DFT results

With GGA-PBEsol, we obtain for Ag3AlO6Sc2 (C2/m) a unit cell volume of 303.6 Å³ and a number of formula units Z of 2. With r²SCAN, we obtain for FLa4N3 (R-3m) a cell volume V (hexagonal axes) of 442.6 Å³ and a number of atoms in the cell of 24. Calculations on NY5 (C2/m) with GGA-PBEsol yield a conventional cell volume (Z = 2) of 306.9 Å³. Calculations on La2TiFeO6 (R-3) with MACE-MPA-0 (machine-learned potential) yield a unit cell volume (hexagonal axes) of 384.4 Å³ and a number of atoms in the cell of 30. With optB88-vdW, we obtain for AsGe2TaTe5 (P3m1) a cell volume of 263.0 Å³, a number of atoms in the cell of 9 and a volume per atom of 29.22 Å³. Calculations on AuCu3N (Pm-3m) with r2SCAN+SOC yield a volume of the unit cell (Z = 1) of 59.75 Å³ and a volume per atom of 11.95 Å³. Calculations on zinc blende GeSi with optB86b-vdW yield a unit cell volume of 175.5 Å³ and a number of atoms in the cell of 8. Calculations on ReSeTe (Pm) with PBE+D3(BJ) yield a unit-cell volume of 267.2 Å³ and a number of atoms in the cell of 12.